Simulation summary

MgCo16Ge7O32 (Cm) / HSE06 (remark: the magnetic order is undecided) / magnetic moment per formula unit: 50.00 μB
V12AlGe3 (Pmmm) / r2SCAN / magnetic moment per formula unit: 0.00 μB
orthorhombic lanthanum niobium carbide (LaNb₂C₃) (Immm, orthorhombic) / r2SCAN / magnetic moment per formula unit: 0.00 μB
triclinic C₁₀H₈Cl₂CuI₂N₂ (P1̄, triclinic) / LDA (remark: other calculations of this phase find no net moment) / magnetic moment per formula unit: 1.0 μB
monoclinic barium strontium titanium oxide (BaSrTiO₄) (P2₁, monoclinic) / r2SCAN / magnetic moment per formula unit: 0.00 μB
BaVC (P42/mmc) / r2SCAN / magnetic moment per formula unit: 0.00 μB
Sc2Zn3Al (Fmmm) / r2SCAN / magnetic moment per formula unit: 0.62 μB
monoclinic cesium rubidium iron oxide (Cs₃RbFe₂O₅) (C2/c, monoclinic) / PBE+U / magnetic moment per formula unit: 0.00 μB